DFT results

IrFeLa₂Si₄ (space group Amm2) was studied in r2SCAN, where its DOS at E_F equals 0.45 per eV per atom.

CoCu₂Sr₂O₇ (space group P1) was studied in r2SCAN+U, where its formation enthalpy equals -1.50 eV per atom.